Pd in place of Ti at the interface of C49-TiSi2(131) on Si(111), 1.3×10¹⁴ per cm² by HSE06 (remark: another sort of site lies lower; a nearly equal site gives another shift; an idealized interface; the same calculation in r2SCAN failed its lab check) => electron Schottky barrier height 0.71 eV, Schottky barrier height to p-type material, φBp 0.44 eV